DFT results

r²SCAN+U predicts that LaMo2O6 (P21) has a shear modulus of 46 GPa and a Young's modulus of 124 GPa.
r²SCAN+rVV10 gives a film of yttrium antimonide (100) on SrTiN₂(001) (remark: this method failed a lab check: work of separation) a work of separation of 0.50 J/m².